Calculated properties

Formula	Symmetry	System	Method	Electron work function [eV]
Ir3Ge7	Im-3m	(111) surface	r²SCAN	4.4
Ca₂NiZn intermetallic	P2₁/m, no. 11	(001) slab, Ca-terminated, with Zn beneath	r²SCAN	2.5
Fe3Ir2	C2/m	(31-1) surface	r²SCAN	4.9
Sc₄AsTe₄	C2/m, no. 12	(101) slab, Sc₄AsTe₄-terminated, with Sc₄AsTe₄ beneath	r²SCAN+rVV10	4.1
Zr6O11	Pmm2	(100) surface, ending in Zr3O6 over Zr3O5	r²SCAN	2.5
ErZn₂ intermetallic	Imma, no. 74	(011) slab	r²SCAN	3.5
lithium titanium telluride LiTi₅Te₁₀	P1̄, no. 2	(011̄) slab	r²SCAN+rVV10	4.2
scandium bismuth selenide Sc₅BiSe₄	Immm, no. 71	(100) slab, 7.8 Å slab	GGA-PBEsol	3.5
CaScSe2	R-3m	(11-20) surface, 7.9 Å film	HSE06	2.6
khatyrkite (copper dialuminide)	-	(100) slab, terminated by a half-occupied layer of Al, with Al beneath	r²SCAN	4.2
MnNi3Al4	R-3m	(01-15) surface	r²SCAN	4.6
ZrCu₅ intermetallic	F4̄3m, no. 216	(100) slab, terminated by a half-occupied layer of Cu, with 2 Cu beneath	r²SCAN	4.6